Compound & Space group & System & Theory & Result \\
\hline
Sn$_{3}$Sc$_{5}$ & P6$_{3}$/mcm & - & r2SCAN & interband ε$_{2}$ at 3 eV 8.3; interband ε$_{2}$ at 5 eV 12 \\
A15 PdTi$_{3}$ & - & - & MACE-MPA-0 (machine-learned potential) & formation energy from the elements -0.4 eV per atom \\
CaSiTeO6 & P312 & at 300 K & r2SCAN & phonon thermal conductivity (κ$_{ph}$) 14 W/(m·K); lattice thermal conductivity without isotope scattering 14 W/(m·K); lattice thermal conductivity at a crystallite size of 100 nm 8.5 W/(m·K); lattice contribution to the thermal diffusivity 5.7 mm²/s; constant-volume volumetric heat capacity ρc_v 2.37 MJ/(m³ K); heat-capacity-weighted anharmonic phonon linewidth as a percentage of frequency 0.86 \\
MoO$_{3}$ & P6$_{3}$ & - & r2SCAN & first-neighbor distance r(Mo–O) 1.76 angstrom \\
TiF$_{4}$ & Pnma & - & r2SCAN+rVV10 & average second-order on-site IFC of Ti atoms 518 N/m; average second-order on-site IFC of F atoms 156 N/m \\
ZrCaN$_{2}$ & R$\bar{3}$m & - & HSE06 & calculated direct gap E$_{g}$^dir 2.13 eV; calculated density 5.02 g/cc; energy above the lowest-energy combination of other phases -152 meV atom⁻¹ \\
C$_{9}$H$_{6}$N$_{2}$OS$_{2}$ & P$\bar{1}$ & - & r2SCAN+rVV10 & first-neighbor distance r(H–N) 1.03 angstrom; first-neighbor distance r(C–H) 1.08 angstrom; first-neighbor distance r(C–O) 1.22 angstrom; first-neighbor distance r(C–N) 1.33 angstrom; NN C–C separation 1.35 angstrom; first-neighbor distance r(C–S) 1.65 angstrom \\
Ta$_{2}$Mn$_{4}$O$_{9}$ & P$\bar{3}$c1 & at T = 600 K & r2SCAN+U & κ$_{ph}$ ∥ a 2.2 W/(m·K); κ$_{L}$,b 2.2 W/(m·K); lattice part of the thermal conductivity along c 2.4 W/(m·K) \\
Zn5Al & C2/m & - & r2SCAN & average partial charge on zinc by Bader partitioning -0.12 e; average partial charge on aluminum by Bader partitioning 0.61 e \\
PtRh$_{3}$W & P$\bar{1}$ & - & r2SCAN & lightness in the CIE L*a*b* color space 87; color coordinate a* 0.00; b* coordinate in CIELAB colour space 1; chroma C* 1 \\
RhAuBi3 & P21/c & - & r2SCAN+rVV10 & Rh 4d orbital occupancy per atom 8.5; band center ε_4d − E$_{F}$ of occupied Rh states -2.35 eV; Au 5d orbital occupancy per atom 9.6; band center ε_5d − E$_{F}$ of occupied Au states -5.02 eV; Bi 6s orbital occupancy per atom 1.8; band center ε_6s − E$_{F}$ of occupied Bi states -11.06 eV \\
AlBiO$_{3}$ & Pnma & - & r2SCAN & Bi 6s orbital occupancy per atom 1.8; occupied Bi 6s band center relative to the valence band maximum -8.47 eV; Bi 6p orbital occupancy per atom 1.2; occupied Bi 6p band center relative to the valence band maximum -4.21 eV; Al 3p orbital occupancy per atom 0.7; occupied Al 3p band center relative to the valence band maximum -5.01 eV \\